DFT results

crystal; symmetry; system; method; remark; result; experiment
CuAlBi; P63mc; -; PET-OMAD-S (machine-learned potential); -; bulk modulus 60 GPa; -
In4Ca9N; I4/m; -; DFT-r2SCAN; -; "unscreened intraband plasma energy 2.23 eV; unscreened plasma energy (minimum over polarisation directions) 2.12 eV; lowest bulk plasmon energy 10.46 eV; plasmonic FOM (−Re ε/Im ε) at 633 nm 0.59; opaque-surface solar absorptance α_sol 45 %; T_vis of a 10 nm film 47 %"; -
(V0.9375Ru0.0625)2O5; Pmmn; disordered solid solution; r2SCAN+rVV10; -; mean atomic volume 12.3 Å³/atom; -
SnAgMg2; P4/mmm; -; DFT-r2SCAN; -; "stiffness coefficient c11 76.7 GPa; stiffness coefficient c12 46.8 GPa; stiffness coefficient c13 51.3 GPa; stiffness coefficient c33 59.0 GPa; stiffness coefficient c44 12.3 GPa; stiffness coefficient c66 21.3 GPa"; -
CuBi3O6; P21; -; r2SCAN+U; -; "closest Cu–O contact distance 1.94 Å; closest Bi–O contact distance 2.14 Å"; -
CsKIn2Pb2; P4mm; -; DFT-HSE06; -; ΔHf -0.24 eV atom⁻¹; -
C10H12CuN8S2; P21/c; -; DFT-HSE06; -; calculated smallest direct band-gap energy Eg,dir 3.24 eV; -
Cu2Au4Sr3; C2/m; Ag-for-Cu substitution, 1 in 6; PET-OMat-S (machine-learned potential); -; substitution energy E_sub -0.16 eV; -
AmRa2F8; C2/m; -; DFT-r2SCAN; -; volume magnetization μ0M 0.32 T; -
R-3m Ba3As2O8(01-15) on I-42d AgAlSe2(103); -; -; r2SCAN+rVV10; -; "separation work 1.24 J m-2; shortest distance across the interface 1.81 Å; interface dipole -2.07 eV"; -
Ga2Ba8Ge; C2/m; -; DFT-r2SCAN; -; "stiffness coefficient c11 22.6 GPa; stiffness coefficient c12 10.2 GPa; stiffness coefficient c13 8.9 GPa; stiffness coefficient c22 30.4 GPa; stiffness coefficient c23 9.3 GPa; stiffness coefficient c33 25.9 GPa"; -
AlSF; P4/nmm; -; r2SCAN+D3(BJ)-ATM+SOC; -; mean atomic volume 13.4 Å³/atom; -
CuTmGe; P63mc; -; DFT-PBEsol; -; mean atomic volume 18.3 Å³/atom; -
EuClF (europium fluorochloride); P4/nmm; -; DFT-HSE06; -; calculated electronic band gap 3.06 eV; -
TiB; Pnma; -; revPBE; -; ΔHf -0.83 eV atom⁻¹; formation enthalpy = -160.2 kJ/mol (orthorhombic, 298 K)
TiCs3OF5; I4mm; -; DFT-r2SCAN; -; "EFG Vzz (Ti) -6.97 ×10²¹ V/m²; electric field gradient asymmetry η at the titanium nucleus 0.00; magnitude of the Ti quadrupole coupling constant 41.6 MHz; position of the highest-frequency peak in the titanium NQR spectrum 8.92 MHz; EFG Vzz (O) -3.01 ×10²¹ V/m²; electric field gradient asymmetry η at the oxygen nucleus 0.00"; -
Zn3Sb2 (trizinc diantimonide); C2/m; -; DFT-r2SCAN; -; calculated electronic band gap 0.00 eV; -
IrCo2Sc5; I4/mcm; -; DFT-r2SCAN; -; "shear modulus 23.8 GPa; Young's modulus E 66.0 GPa; Poisson's ratio 0.39; ρ 6.03 g cm⁻³; K 97.4 GPa; universal anisotropy index A^U 0.06"; -
Nb2SrKO6F; Immm; -; DFT-r2SCAN; -; mean longitudinal optical phonon energy 68 meV; -
B2O3 (boron oxide); Imm2; -; DFT-r2SCAN; -; magnetic moment per atom 0.00 μB per atom; -
CuPt4Co3; P4/mmm; -; DFT-r2SCAN; -; bulk modulus 226 GPa; -
TiAcNaO4; P4/nmm; -; r2SCAN shifted to the HSE06 gap; -; "static refractive index n(0) 1.99; ε_inf 3.95; refractive index at 589 nm 2.03; Δn (long-wavelength limit) 0.037; Δn at 589 nm 0.033; Abbe number 33"; -
In2Ba4Te2Se5; P4/mbm; F-for-Te substitution, in the growth that favours it most; r2SCAN+rVV10 with HSE06 band edges; -; formation energy (EF = Eg/2) 1.81 eV; -
Nb5Ta2Ti; I4/mmm; -; DFT-r2SCAN; metallic, and in good metals electrons carry most of the heat; "electronic thermal conductivity LσT at 300 K (Wiedemann–Franz) 23 W m-1 K-1; B/G 4.93; speed of sound (longitudinal) 4.53 km/s; transverse acoustic velocity 1.81 km/s; average speed of sound 2.05 km/s; θD 233 K; minimum lattice thermal conductivity 0.66 W m-1 K-1"; -
CoV5O12; P1; -; r2SCAN+U; -; "valence band edge splitting ΔEv between spin channels 1.99 eV; spin splitting between the conduction band edges 0.29 eV"; -
Ba8As5F; I-4; -; HSE06 + spin-orbit coupling; -; "intrinsic a-axis conductivity per unit relaxation time (σa/τ) at T = 900 K 0.00067 ×10¹⁸ per Ω m s; intrinsic c-axis conductivity normalised by the relaxation time τ at 900 K 0.0014 ×10¹⁸ per Ω m s"; -
LuFeNO; P4/mmm; -; DFT-HSE06; doubtful: the run may have ended in a false, metastable or unconverged electronic or spin state; calculated electronic band gap 0.00 eV; -
Co6ZrGe6; P6/mmm; -; DFT-r2SCAN; "has imaginary modes; without LO-TO splitting"; highest optical phonon frequency at Γ 361 cm-1; -
RuFeV6; Cmmm; -; DFT-r2SCAN; -; "CIE L* 83; CIE 1976 a* coordinate 0.00; b* (CIELAB color) 5; chroma (C*ab) 5"; -
SnPbCs; P4/nmm; -; DFT-r2SCAN; -; ΔHf -0.30 eV atom⁻¹; -
Ga4Pt4Rh5; I4/m; -; DFT-r2SCAN; -; ΔHf -0.47 eV atom⁻¹; -
Rh5Cr2; C2/c; -; DFT-r2SCAN; -; ΔHf -0.11 eV atom⁻¹; -